Calculations on Co2O3 (No. 60) with r²SCAN yield a lattice thermal conductivity along the a axis at 300 K from the Boltzmann transport equation with r2SCAN of 49.47 W m⁻¹ K⁻¹, a b-axis lattice thermal conductivity at 300 K from the Boltzmann transport equation with r2SCAN of 64.70 W m⁻¹ K⁻¹, a c-axis lattice thermal conductivity at 300 K from the Boltzmann transport equation with r2SCAN of 61.86 W m⁻¹ K⁻¹, a Λ at κ_cum/κ_L = 0.5 (r2SCAN phonon BTE, 300 K) of 100.7 nm, an isotope-pure κ_ph at T = 300 K, averaged over directions (BTE, r2SCAN) of 58.79 W m⁻¹ K⁻¹ and a r2SCAN BTE 4ph share of heat-carrying phonon scattering at T = 300 K of 1.0 %. Calculations on KHg2-type Al2Sr with r²SCAN yield an incompressibility of 47 GPa. With r²SCAN, we obtain for In3O3Y (No. 156) a heat of formation of -2.01 eV per atom. Calculations on Al2Se3 (No. 156) with r2SCAN+rVV10 shifted to the HSE06 gap yield a theoretical onset–gap separation (E_onset − E_gap) of 0.88 eV, a direct absorption edge (α = 10 μm⁻¹) of 3.85 eV, an optical absorption coefficient for vertical transitions at a wavelength of 589 nm of 0.00 per μm and a photovoltaic efficiency limit of a 0.5 μm film from direct optical transitions of 4.1 %. With r²SCAN, we obtain for HNTi2 (No. 156) an average Bader volume of Ti of 10.4 Å^3, an average Bader volume of N of 11.3 Å^3 and an average Bader volume of H of 6.1 Å^3. With r2SCAN+rVV10 with HSE06 band edges, we obtain for Pt(001) on an YF3(111) substrate an n-type barrier height of 5.06 eV. With r2SCAN+U, we obtain for Ba2Fe3LaO8 (No. 123) a theoretical E_g of 1.30 eV. With PBEsol, we obtain for ordered Ba0.5Ca0.5BiO2I (No. 38) (+3% biaxial strain in the (001) plane) a lowest Γ-point phonon frequency excluding acoustic modes (imaginary reported as negative) of 38.68 1/cm, a relative permittivity ε_r (electronic contribution, averaged over directions) of 5.182 and a n_avg (long-wavelength limit, mean over directions) of 2.276. Calculations on MnSc3Hf3N8 (R-3m) with r²SCAN yield a largest sphere-integrated spin magnetic moment of 2.65 μ_B. Calculations on SrBi(CO3)2 (C2/c) with r²SCAN yield an Im ε_inter at ħω = 3 eV of 0.21 and an Im ε_inter at ħω = 5 eV of 1.1. With r2SCAN+U+rVV10, we obtain for Cl8K6Ni (No. 225) a K 3p orbital occupancy per atom of 6.0, a DOS-weighted average of E − E_VBM over occupied K 3p states of -11.28 eV, a Ni 3d orbital occupancy per atom of 8.2, a DOS-weighted average of E − E_VBM over occupied Ni 3d states of -2.62 eV, a Cl 3p orbital occupancy per atom of 5.8 and a DOS-weighted average of E − E_VBM over occupied Cl 3p states of -1.00 eV. Calculations on HfNiP (No. 62) with r²SCAN yield a Hf 5d orbital occupancy per atom of 3.4, an occupied Hf 5d band centre relative to E_F of -3.45 eV, a Ni 3d orbital occupancy per atom of 8.8, an occupied Ni 3d band centre relative to E_F of -2.70 eV, a P 3p orbital occupancy per atom of 3.8 and an occupied P 3p band centre relative to E_F of -5.43 eV. With r²SCAN, we obtain for the (010) surface of Y3Au2Ge4 (C2/m) (4.4 Å film) a mean nearest-neighbor separation of 2.727 angstrom, a film thickness t from the outermost nuclear positions of 2.735 angstrom and a shortest interatomic distance of 2.557 angstrom. With r²SCAN, we obtain for Ba2Cu6La2O13Sr2 (No. 42) an incompressibility of 111 GPa. With r²SCAN, we obtain for Ta2NbMo5 (I4/mmm) an Im ε_inter at ħω = 0.5 eV of 34, an Im ε_inter at ħω = 0.75 eV of 33, an Im ε_inter at ħω = 1 eV of 31, an Im ε_inter at ħω = 1.25 eV of 34, an Im ε_inter at ħω = 1.5 eV of 33 and an Im ε_inter at ħω = 2 eV of 20. With r2SCAN+rVV10, we obtain for NiCrSe2 (P21/c) a largest sphere-integrated spin magnetic moment of 3.03 μ_B and an energy change from the most favourable altermagnetic order to the most favourable competing order of -69 meV per magnetic atom.